Computed values

Sn3AuCuAg2Pd5 (Cm, no. 8); PET-MAD-S 1.6 (machine-learned potential); vt (polycrystal): 1.448 km/s; Debye temperature from elastic constants: 190.3 K
HgAgCuGeS3Te (P1, no. 1); PET-OMat-S (machine-learned potential); vt (polycrystal): 1.820 km/s; Debye temperature from elastic constants: 210.4 K
CdPb3SeTe3 (Amm2, no. 38); HISS; vt (polycrystal): 1.485 km/s; Debye temperature from elastic constants: 152.9 K
W2V3Nb (P3m1, no. 156); PET-MAD-S 1.6 (machine-learned potential); vt (polycrystal): 2.144 km/s; Debye temperature from elastic constants: 290.2 K
MoVTa10 (I4/mmm, no. 139); MACE-MPA-0 (machine-learned potential); vt (polycrystal): 1.647 km/s; Debye temperature from elastic constants: 213.2 K
CuAg2FrS2 (C2/m, no. 12); r²SCAN; vt (polycrystal): 1.226 km/s; Debye temperature from elastic constants: 128.8 K
Cu2Al2Te2SeS (P1); PET-MAD-S 1.6 (machine-learned potential); vt (polycrystal): 2.377 km/s; Debye temperature from elastic constants: 276.5 K